First-principles data

r2SCAN predicts that Hf4In2BN in P-3m1 has a Re εr at 633 nm wavelength of 1.9 and an optical dielectric constant (imaginary part, 633 nm) of 20.